monoclinic Ca$_3$Sc$_2$N$_4$ (#15) by PBE -> unit-cell volume (Z = 4) 572.3 Å³, volume per atom 15.90 Å³
triclinic Cr$_2$SiSe$_5$ (#2) by r2SCAN+rVV10 -> cell volume 1487 Å³, number of atoms in the cell 64
cubic PdO (palladium oxide) (#225) by r2SCAN -> unit cell volume (Z = 4) 91.68 Å³
LiIn5S8 (F-43m) by r2SCAN -> unit cell volume 1265 Å³, number of formula units Z 4
trigonal Li$_2$NiCu$_9$ (#164) by SevenNet-l3i5 (machine-learned potential) -> cell volume (12 atoms) 140.2 Å³, volume per atom 11.69 Å³
monoclinic Ca$_2$ZrRuO$_6$ (#12) by PBE -> volume of the unit cell 250.7 Å³, number of formula units Z 2
L12 TiAl3 (Pm-3m) by PBEsol -> volume of the conventional unit cell (4 atoms) 61.55 Å³
monoclinic C$_4$H$_{14}$I$_2$CoN$_2$O$_6$ (#14) by r2SCAN -> cell volume V 701.8 Å³, number of atoms in the cell 58
cubic InCrF$_4$ (#215) by PBEsol -> unit-cell volume 122.0 Å³, number of atoms in the cell 6
tetragonal VRh$_4$ (#87) by PBEsol -> volume of the unit cell (Z = 2) 133.4 Å³
rhombohedral TiMo(PO$_4$)$_3$ (#161) by r2SCAN -> unit cell volume (hexagonal axes) 1383 Å³, number of formula units Z 6
monoclinic MgPb$_3$S$_3$Se (#8) by HSE06 -> unit cell volume (16 atoms) 403.2 Å³
rock salt sodium bromide (#225) by revPBE+D3(BJ) -> unit cell volume (Z = 4) 205.2 Å³, volume per atom 25.65 Å³
orthorhombic CsTaB$_2$O$_6$ (#31) by r2SCAN -> unit cell volume (20 atoms) 292.4 Å³
Y2SbSe (C2/m) by r2SCAN+SOC -> cell volume (8 atoms) 215.0 Å³
cubic Sc$_4$ReRu$_6$As$_6$ (#229) by r2SCAN -> volume of the conventional unit cell 533.1 Å³, number of atoms in the cell 34
Hf3InN (Cmcm) by r2SCAN -> unit cell volume 353.8 Å³, number of atoms in the cell 20
hexagonal Ti$_2$CSe (#194) by r2SCAN -> unit-cell volume 107.4 Å³, number of formula units Z 2
orthorhombic BiAsO$_4$ (bismuth arsenate) (#31) by r2SCAN -> unit-cell volume (Z = 2) 175.1 Å³, volume per atom 14.59 Å³
trigonal MgLaAlPb$_2$ (#156) by WC -> unit cell volume (Z = 1) 143.2 Å³
orthorhombic LaNiPt$_4$ (#65) by SevenNet-l3i5 (machine-learned potential) -> unit cell volume 218.3 Å³, number of atoms in the cell 12
orthorhombic Hf$_3$Ti$_3$Si$_4$ (#38) by SOGGA -> cell volume V 321.6 Å³, number of formula units Z 2
trigonal Y$_2$Sc$_3$S$_4$ (#164) by r2SCAN -> cell volume 183.5 Å³, number of formula units Z 1
orthorhombic MgOsO$_4$ (#65) by r2SCAN+rVV10 -> unit-cell volume 128.5 Å³, number of atoms in the cell 12
WRuNiSi3 (R3m) by PET-OMat-S (machine-learned potential) -> volume of the unit cell (hexagonal axes, 18 atoms) 268.0 Å³
orthorhombic V$_2$O$_5$ (vanadium pentoxide) (#59) by LDA -> unit cell volume (14 atoms) 162.5 Å³
monoclinic Sr$_2$ScHfO$_6$ (#12) by r2SCAN -> unit cell volume 274.2 Å³, number of atoms in the cell 20
triclinic Sr$_{16}$BiSc$_7$W$_8$O$_{48}$ (#2) by r2SCAN+U -> unit cell volume 1054 Å³, number of formula units Z 1, volume per atom 13.17 Å³
orthorhombic GeZrCSn (#25) by PBE -> unit cell volume 86.20 Å³, number of atoms in the cell 4, volume per atom 21.55 Å³
orthorhombic MgYGaO$_4$ (#74) by r2SCAN -> volume of the unit cell 337.0 Å³, number of formula units Z 4, volume per atom 12.04 Å³
hexagonal MoWSe$_4$ (#187) by vdW-DF-C09 -> unit cell volume (6 atoms) 123.0 Å³, volume per atom 20.50 Å³
orthorhombic SnTiO$_4$ (#31) by PBE -> volume of the conventional unit cell (12 atoms) 139.7 Å³